| Compound | Space group | Theory | Result |
|---|---|---|---|
| K₂AgAuTe₂ | #12 | r2SCAN meta-GGA | cell volume V 418.7 Å³; number of atoms in the cell 12 |
| CuSbSn | P4/nmm | r2SCAN meta-GGA | unit-cell volume (Z = 2) 137.5 Å³; volume per atom 22.91 Å³ |
| Mg23Cd7AuGaO32 | Cm | r2SCANh | unit cell volume (Z = 2) 1635 Å³ |
| AlSn₃C₃N | #6 | HISS | conventional cell volume (8 atoms) 114.7 Å³ |
| NiAu₃Al₈ | #221 | HSE06 hybrid DFT | volume of the conventional unit cell 208.2 Å³; number of atoms in the cell 12; volume per atom 17.35 Å³ |
| Ce2In5Cl12 | C2/m | r2SCAN+U | conventional cell volume 1113 Å³; number of formula units Z 2 |
| Hg₆S₅Se | #156 | DFT (PBE) | volume of the conventional unit cell (12 atoms) 332.3 Å³ |
| InAl₃As₂Sb₂ | #8 | HSE06 hybrid DFT | unit cell volume (16 atoms) 437.0 Å³ |